Simulation summary

* Zr6CI14 (space group Cmce, No. 64): r2SCAN+rVV10 electric field gradient Vzz at C -0.74 ×10²¹ V/m², (Vxx − Vyy)/Vzz at the C site 0.03
* CsC2AsH6Se2 (space group C2/c, No. 15): hybrid DFT (HSE06) calculated band-gap energy 3.4 eV